DFT results

LiCrO2 in P3m1 by r2SCAN+U → E_AFM − EFM at the same geometry -30.8 meV per magnetic atom, change in ferromagnetic stabilization energy per 1% increase in volume 2.93 meV per magnetic atom, volume change on going from antiparallel to parallel spin order 0.86 %, local moment size ratio mFM/m_AFM 1.02, −Δ(EFM − E_AFM)/(EFM − E_AFM) for a 1% volume increase 9.5 %, energy of the ferromagnetic state relative to the antiferromagnetic state at the same geometry 31 meV per magnetic atom
In8MgSr in P4/m by r2SCAN, from the Fermi surface → direction-averaged plasma frequency 5.52 eV
Li4Ti3O8 in F222 by r2SCAN meta-GGA → cell volume per atom 9 Å³ per atom
Ag2K4O in I4/mmm by r2SCAN meta-GGA → ρ 2.71 g/cm3, cohesive energy of the solid 2.12 eV atom⁻¹
double perovskite NiO6Sr2U by r2SCAN meta-GGA → formation energy from the elements -2.9 eV atom⁻¹
AgAlCu2 in P-3m1 by r2SCAN meta-GGA → cell volume per atom 14 Å³ per atom
AlCFN2 in Pmmm by HSE06 hybrid DFT → static dielectric constant κ 9
CsNiSb3 in P6_3/mmc by r2SCAN+rVV10 → ρ 5.74 g/cm3, decomposition energy (negative if stable) 187 meV per atom, cohesive energy of the solid 3.01 eV atom⁻¹, DOS at EF 0.88 per eV per atom